Simulation summary

[r²SCAN] CoPd2 in Immm: quadrupole coupling size (Pd) = 28.8 MHz, highest NQR line (Pd) = 8.57 MHz
[r²SCAN] ZnB9N in R-3m: quadrupole coupling size (N) = 0.660 MHz, highest NQR line (N) = 0.495 MHz
[r²SCAN+U] K2Co(SeO3)2 in C2/m: quadrupole coupling size (Co) = 89.6 MHz, highest NQR line (Co) = 18.3 MHz, field gradient Vzz (Se) = -34.5 ×10²¹ V/m², field gradient's asymmetry (Se) = 0.01
[r²SCAN] Cs2Sr(SeO3)2 in R-3m: quadrupole coupling size (Sr) = 18.6 MHz, highest NQR line (Sr) = 3.10 MHz, field gradient Vzz (Se) = -32.8 ×10²¹ V/m², field gradient's asymmetry (Se) = 0.00, field gradient Vzz (O) = 13.5 ×10²¹ V/m², field gradient's asymmetry (O) = 0.10
[r²SCAN] Y4Pd2InGe4 in C2/m: quadrupole coupling size (In) = 125 MHz, highest NQR line (In) = 20.5 MHz
[r²SCAN+rVV10] RbKGeS3 in C2/m: quadrupole coupling size (K) = 1.30 MHz, highest NQR line (K) = 0.740 MHz, field gradient Vzz (Ge) = -9.33 ×10²¹ V/m², field gradient's asymmetry (Ge) = 0.78, quadrupole coupling size (Ge) = 44.2 MHz, highest NQR line (Ge) = 6.99 MHz
[r²SCAN] LiBeAsO4 in I-4: quadrupole coupling size (Be) = 0.068 MHz, highest NQR line (Be) = 0.034 MHz, field gradient Vzz (As) = 1.58 ×10²¹ V/m², field gradient's asymmetry (As) = 0.00, quadrupole coupling size (As) = 11.8 MHz, highest NQR line (As) = 5.92 MHz
[r²SCAN] LiNi3Ge in Cmcm: quadrupole coupling size (Ge) = 2.98 MHz, highest NQR line (Ge) = 0.495 MHz
[r²SCAN+rVV10] BiSbSeBr in R-3m: quadrupole coupling size (Br) = 57.5 MHz, highest NQR line (Br) = 28.8 MHz
[r²SCAN] Zr8O2N in P-3m1: quadrupole coupling size (N) = 0.447 MHz, highest NQR line (N) = 0.335 MHz
[r²SCAN] SrB2TeO6 in R-3: quadrupole coupling size (O) = 4.40 MHz, highest NQR line (O) = 1.16 MHz
[r²SCAN+rVV10] C15H14CuIN6O2 in P-1: quadrupole coupling size (I) = 409 MHz, highest NQR line (I) = 113 MHz
[r²SCAN] LaPtZnAl2 in P4/nmm: quadrupole coupling size (Zn) = 14.0 MHz, highest NQR line (Zn) = 4.20 MHz
[r²SCAN] SrCoRhGe2 in I-4m2: quadrupole coupling size (Ge) = 35.2 MHz, highest NQR line (Ge) = 5.86 MHz
[r²SCAN] BaLa2In2 in P4/mbm: quadrupole coupling size (La) = 42.9 MHz, highest NQR line (La) = 8.45 MHz, field gradient Vzz (In) = -13.1 ×10²¹ V/m², field gradient's asymmetry (In) = 0.88, quadrupole coupling size (In) = 245 MHz, highest NQR line (In) = 38.2 MHz
[r²SCAN] Pd2Pt6Zn in P4_2/mnm: quadrupole coupling size (Zn) = 1.40 MHz, highest NQR line (Zn) = 0.393 MHz
[r²SCAN] CsIr2As2 in I4/mmm: quadrupole coupling size (As) = 54.9 MHz, highest NQR line (As) = 27.4 MHz
[r²SCAN] LiBaErS3 in Cmcm: quadrupole coupling size (Ba) = 8.44 MHz, highest NQR line (Ba) = 4.69 MHz
[r²SCAN] LaSc2Ga6 in P6/mmm: quadrupole coupling size (Sc) = 3.83 MHz, highest NQR line (Sc) = 0.821 MHz, field gradient Vzz (Ga) = -3.09 ×10²¹ V/m², field gradient's asymmetry (Ga) = 0.12, quadrupole coupling size (Ga) = 12.8 MHz, highest NQR line (Ga) = 6.40 MHz
[r²SCAN] LaSc2MgCu4 in R-3m: quadrupole coupling size (Sc) = 26.5 MHz, highest NQR line (Sc) = 5.68 MHz, field gradient Vzz (Mg) = -0.16 ×10²¹ V/m², field gradient's asymmetry (Mg) = 0.00, quadrupole coupling size (Mg) = 0.749 MHz, highest NQR line (Mg) = 0.225 MHz
[r²SCAN] ScTa(PO4)2(SO4) in Cc: quadrupole coupling size (Ta) = 1490 MHz, highest NQR line (Ta) = 313 MHz, field gradient Vzz (S) = -2.79 ×10²¹ V/m², field gradient's asymmetry (S) = 0.35, quadrupole coupling size (S) = 4.68 MHz, highest NQR line (S) = 2.39 MHz
[r²SCAN+rVV10] Ba2LaGaSe5 in P-1: quadrupole coupling size (Ga) = 16.9 MHz, highest NQR line (Ga) = 9.56 MHz
[r²SCAN] Mn2Pd3Zn in P2/m: quadrupole coupling size (Zn) = 4.97 MHz, highest NQR line (Zn) = 1.33 MHz
[r²SCAN] CsCu3TiS4 in P2_1/m: quadrupole coupling size (Ti) = 10.4 MHz, highest NQR line (Ti) = 2.23 MHz
[r²SCAN] MgIrGa in I2_12_12_1: quadrupole coupling size (Ga) = 46.8 MHz, highest NQR line (Ga) = 25.8 MHz
[r²SCAN+rVV10] CuPd2Te6 in P-31m: quadrupole coupling size (Pd) = 25.2 MHz, highest NQR line (Pd) = 7.56 MHz, field gradient Vzz (Te) = 12.0 ×10²¹ V/m², field gradient's asymmetry (Te) = 0.40
[r²SCAN] Ba2BiPdO6 in C2/m: quadrupole coupling size (Bi) = 412 MHz, highest NQR line (Bi) = 68.7 MHz
[r²SCAN+rVV10] CsKAl2Cl8 in R-3: quadrupole coupling size (K) = 0.012 MHz, highest NQR line (K) = 0.006 MHz, field gradient Vzz (Al) = -0.117 ×10²¹ V/m², field gradient's asymmetry (Al) = 0.00, quadrupole coupling size (Al) = 0.416 MHz, highest NQR line (Al) = 0.125 MHz
[r²SCAN+U] CuPdO2 in Pmmm: quadrupole coupling size (O) = 1.38 MHz, highest NQR line (O) = 0.415 MHz
[r²SCAN] CaAuZnGa2 in Imm2: quadrupole coupling size (Zn) = 4.45 MHz, highest NQR line (Zn) = 1.26 MHz
[r²SCAN+U+rVV10] CuIBr in P21/c: quadrupole coupling size (I) = 1537 MHz, highest NQR line (I) = 445 MHz, field gradient Vzz (Br) = -17.0 ×10²¹ V/m², field gradient's asymmetry (Br) = 0.86, quadrupole coupling size (Br) = 127 MHz, highest NQR line (Br) = 70.8 MHz
[r²SCAN] Ca2ScZrAs4 in P2/m: quadrupole coupling size (Zr) = 5.21 MHz, highest NQR line (Zr) = 1.39 MHz